DFT results

[r2SCAN] CGaTaV (P6_3mc, No. 186): unsigned quadrupole coupling constant (QCC) of V = 0.486 MHz, highest-frequency V NQR line = 0.104 MHz, principal EFG component Vzz at the Ga site = -12.8 ×10²¹ V/m², (Vxx − Vyy)/Vzz at the Ga site = 0.00, unsigned quadrupole coupling constant (QCC) of Ga = 53.0 MHz, highest-frequency Ga NQR line = 26.5 MHz
[r2SCAN] BaNbO8P2 (C2/m, No. 12): unsigned quadrupole coupling constant (QCC) of Nb = 70.3 MHz, highest-frequency Nb NQR line = 11.3 MHz, principal EFG component Vzz at the P site = -3.07 ×10²¹ V/m², (Vxx − Vyy)/Vzz at the P site = 0.60
[r2SCAN] SnTaZr (P4/nmm, No. 129): unsigned quadrupole coupling constant (QCC) of Ta = 668 MHz, highest-frequency Ta NQR line = 143 MHz, principal EFG component Vzz at the Sn site = -4.06 ×10²¹ V/m², (Vxx − Vyy)/Vzz at the Sn site = 0.00
[r2SCAN+rVV10] Bi2CsCuS4 (Cmc2_1, No. 36): unsigned quadrupole coupling constant (QCC) of Cu = 35.1 MHz, highest-frequency Cu NQR line = 19.0 MHz
[r2SCAN] Al4NbV2 (I4/mmm, No. 139): unsigned quadrupole coupling constant (QCC) of V = 6.38 MHz, highest-frequency V NQR line = 1.37 MHz, principal EFG component Vzz at the Al site = -2.14 ×10²¹ V/m², (Vxx − Vyy)/Vzz at the Al site = 0.09, unsigned quadrupole coupling constant (QCC) of Al = 7.57 MHz, highest-frequency Al NQR line = 2.27 MHz
[r2SCAN+U] F4MnNa (P2_1/c, No. 14): unsigned quadrupole coupling constant (QCC) of Mn = 18.5 MHz, highest-frequency Mn NQR line = 5.40 MHz
[r2SCAN] H9K2Mg3Rb (R-3m, No. 166): unsigned quadrupole coupling constant (QCC) of K = 0.987 MHz, highest-frequency K NQR line = 0.493 MHz
[r2SCAN] BaCaMg2 (P4/mmm, No. 123): unsigned quadrupole coupling constant (QCC) of Ca = 1.01 MHz, highest-frequency Ca NQR line = 0.216 MHz, principal EFG component Vzz at the Mg site = -0.09 ×10²¹ V/m², (Vxx − Vyy)/Vzz at the Mg site = 0.00, unsigned quadrupole coupling constant (QCC) of Mg = 0.454 MHz, highest-frequency Mg NQR line = 0.136 MHz